Simulation summary

Compound  Space group  Method  Result
DyAsO4  I41/amd  r²SCAN  formation energy from the elements -2.65 eV/atom
SrCdSSe  R3m, no. 160  PET-OMat-S+D3(BJ) (machine-learned potential)  elastic tensor component C44 25.64 GPa; ν (Hill average) 0.330; longitudinal wave speed cL in a polycrystal 4.100 km s⁻¹; vt (polycrystal) 2.067 km s⁻¹; Debye temperature ΘD from the average sound velocity 237.1 K